Compound	Symmetry	System	Functional	Result
CsTiSeS2(100) surface	P-1	21.5 Å film	DFT-HSE06	avg. NN distance rNN 2.540 Å; geometric slab thickness excluding atomic radii 19.84 Å; shortest nearest-neighbor distance 2.145 Å
Cs2InBiI6	R3	+2.25% shear strain between [1-100] and [0001]	DFT-PBEsol	avg. NN distance rNN 3.250 Å; minimum first-shell coordination distance d_min of I 3.068 Å; first-shell I bond distance (max.) 3.222 Å
CuCoS2	R-3m	(11-20) surface, 14.9 Å film	DFT-r2SCAN	avg. NN distance rNN 2.158 Å; geometric slab thickness excluding atomic radii 13.38 Å; shortest nearest-neighbor distance 2.127 Å
NiCu4(101) surface	I4/mmm	9.9 Å film	DFT-r2SCAN	avg. NN distance rNN 2.452 Å; geometric slab thickness excluding atomic radii 9.259 Å; shortest nearest-neighbor distance 2.437 Å